First-principles data

Q: What does DFT (PBEsol) give for La5TlSe4 (I4/m)?
A: The unit cell volume is 571.6 Å³, the number of formula units Z is 2 and the volume per atom is 28.58 Å³.

Task: estimate the DFT (PBEsol) result for rock salt ZrC (Fm-3m).
Answer: cell volume 101.7 Å³ and number of atoms in the cell 8

Q: What does rigid-ion Morse (force field) give for Mg5ZnO6 (C2/m)?
A: The unit cell volume is 226.7 Å³, the number of atoms in the cell is 24 and the volume per atom is 9.448 Å³.

Task: estimate the MACE-MPA-0 (machine-learned potential) result for AgAlSiTe3Se (P1).
Answer: cell volume V (7 atoms) 212.2 Å³

Task: estimate the r²SCANh result for ScGa7Al8As8P8 (P1).
Answer: cell volume V 698.6 Å³ and number of atoms in the cell 32

Q: What does DFT (PBEsol) give for ThCr2Si2-type LaNi2As2?
A: The volume of the unit cell (Z = 2) is 167.2 Å³.

Task: estimate the mBEEF result for YLaAl2O6 (R-3).
Answer: unit cell volume (hexagonal axes) 409.4 Å³, number of atoms in the cell 30 and volume per atom 13.65 Å³

Q: What does r²SCAN+rVV10 give for PbZr2SnSe2S4 (Pmn21)?
A: The unit cell volume is 495.6 Å³ and the number of atoms in the cell is 20.

Q: What does DFT (r2SCAN) give for Sr2TiSiO6 (I41/amd)?
A: The conventional cell volume is 867.2 Å³ and the number of formula units Z is 8.

Q: What does DFT (r2SCAN) give for In3GaP4 (I-42m)?
A: The volume of the unit cell is 388.3 Å³, the number of formula units Z is 2 and the volume per atom is 24.27 Å³.

Task: estimate the SevenNet-0 (machine-learned potential) result for HgCdSTe (R3m).
Answer: conventional cell volume (hexagonal axes) 376.9 Å³ and number of atoms in the cell 12

Q: What does DFT (r2SCAN) give for Sc6C2O2N (C2/m)?
A: The unit cell volume (Z = 2) is 285.8 Å³ and the volume per atom is 12.99 Å³.

Task: estimate the DFT (PBEsol) result for Ir4AgCu (Amm2).
Answer: conventional cell volume (Z = 2) 168.8 Å³

Q: What does r²SCAN+rVV10 give for Cu2Bi4Te (C2/m)?
A: The volume of the unit cell (Z = 4) is 801.4 Å³.

Q: What does PET-OMat-S (machine-learned potential) give for BeZn6Se7 (R3m)?
A: The cell volume (hexagonal axes) is 954.5 Å³, the number of atoms in the cell is 42 and the volume per atom is 22.73 Å³.

Q: What does DFT (r2SCAN) give for Pd8PtSb2 (C2/m)?
A: The unit cell volume (Z = 2) is 356.0 Å³.

Q: What does DFT-LDA give for PbCaZr2O6 (P4/mmm)?
A: The volume of the unit cell (Z = 1) is 136.3 Å³.

Q: What does r²SCAN+D3(BJ) give for Ti2NbTe6 (C2/m)?
A: The unit cell volume (18 atoms) is 499.3 Å³.

Q: What does DFT-LDA give for GeI3 (R-3)?
A: The conventional cell volume (hexagonal axes) is 901.4 Å³ and the number of formula units Z is 6.

Q: What does AM05 give for Rb2PbCdI6 (P4/mmm)?
A: The unit cell volume is 470.0 Å³ and the number of formula units Z is 1.

Q: What does DFT (PBE) give for LaCo2Ge2 (I4/mmm)?
A: The unit cell volume is 173.5 Å³ and the number of formula units Z is 2.

Q: What does DFT (PBEsol) give for TiW2NbC4 (Pmm2)?
A: The unit cell volume (Z = 1) is 82.52 Å³ and the volume per atom is 10.31 Å³.

Task: estimate the GFN1-xTB (tight binding) result for Ga4PAs3 (Amm2).
Answer: cell volume (16 atoms) 377.9 Å³ and volume per atom 23.62 Å³

Q: What does DFT (PBE) give for Sc2InGaSe6 (R3)?
A: The unit cell volume (hexagonal axes) is 738.7 Å³ and the number of formula units Z is 3.